{"compound": "LiInSi(21-30) surface", "space_group": "P63mc", "method": "r2SCAN+rVV10", "surface energy [J/m2]": 0.89}
{"compound": "K4Ge(P2S6)2", "space_group": "C2/c", "system": "(001) surface, ending in KS over 2 S", "method": "r2SCAN+rVV10", "surface energy [J/m2]": 0.21}
{"compound": "half-Heusler TiPtSn(1 1 0) surface", "space_group": "F-43m", "method": "r2SCAN+rVV10", "surface energy [J/m2]": 2.09}
{"compound": "Mn2CrO4(0 0 1) surface", "space_group": "C2/c", "method": "r2SCAN meta-GGA", "remark": "may be polar", "surface energy [J/m2]": 1.34}
{"compound": "ordered Cs0.5Na0.5CdSb(11-20) surface", "space_group": "P-3m1", "system": "9.7 Å film", "method": "MACE-MPA-0 (machine-learned potential)", "surface energy [J/m2]": 0.34}
{"compound": "MgPb2Sn2Se5(0 1 0) surface", "space_group": "Imm2", "system": "12.0 Å film", "method": "r2SCAN meta-GGA", "surface energy [J/m2]": 0.12}
{"compound": "ScZrRuCo", "space_group": "P4mm", "system": "(110) surface, 9.0 Å film", "method": "r2SCAN meta-GGA", "remark": "doubtful: it includes the strain energy of another functional's geometry", "surface energy [J/m2]": 2.13}
{"compound": "BiGaSe2", "space_group": "R-3m", "system": "(11-26) surface", "method": "r2SCAN+rVV10", "surface energy [J/m2]": 0.31}